monoclinic IrHf₂Ge (space group No. 11)
functional: r²SCAN
states at the Fermi level: 0.66 per eV per atom

tetragonal Au₄AgBa₂Ge₃ (space group No. 115)
functional: r²SCAN
states at the Fermi level: 0.41 per eV per atom